{"formula": "Sn5SSe4", "sg": "C2/m", "xc": "HSE06 hybrid DFT", "cell volume [Å³]": 532.9, "number of formula units Z": 2}
{"formula": "ScMgGa3", "sg": "Cmcm", "xc": "r2SCAN meta-GGA", "cell volume [Å³]": 360.6, "number of atoms in the cell": 20, "volume per atom [Å³]": 18.03}